Computed values

HSE06 predicts that Ti$_{2}$Ag$_{2}$ZnF$_{14}$ (C2/m) has a cell volume of 508.6 Å³ and a number of atoms in the cell of 38.
r2SCAN gives CsAg$_{3}$S$_{2}$ (C2/m) a volume of the conventional unit cell of 586.8 Å³ and a number of formula units Z of 4.